First-principles data

compound, space group, functional, result
monoclinic LuAlSe3, C2/m, MACE-MPA-0 (machine-learned potential), volume of the conventional unit cell (Z = 4) 484.2 Å³; volume per atom 24.21 Å³
tetragonal Mg2CrH8, I-42m, r2SCAN, volume of the conventional unit cell 165.0 Å³; number of atoms in the cell 22
rhombohedral Mg4ZnS2Te3, R3m, HSE06, volume of the conventional unit cell (hexagonal axes) 843.5 Å³; number of formula units Z 3
triclinic Zr6RuO, P-1, r2SCAN, volume of the conventional unit cell 153.4 Å³; number of atoms in the cell 8